First-principles data

Formula	Symmetry	Theory	Result
Cu3Ni	R-3m	r2SCAN	cell volume V (hexagonal axes, 12 atoms) 134.0 Å³; volume per atom 11.17 Å³
tetragonal TiPtCu2	#123	r2SCAN	cell volume V 54.66 Å³; number of atoms in the cell 4